- Y3Pt4In2 (C2/m): r²SCAN E above hull 90 meV per atom, atomisation energy per atom 5.50 eV atom⁻¹, electronic density of states at the Fermi level N(EF) 0.53 per eV per atom, Sommerfeld constant without mass enhancement 11.25 mJ/(mol K²), density 10.87 g/cm3, formation energy E_f calculated with spin–orbit coupling (SOC) -1.040 eV atom⁻¹
- Sc₈CP₃S₃ (R3̄m): r²SCAN E above hull 43 meV per atom, atomisation energy per atom 5.59 eV atom⁻¹, electronic density of states at the Fermi level N(EF) 0.49 per eV per atom, Sommerfeld constant without mass enhancement 17.4 mJ/(mol K²), density 3.32 g/cm3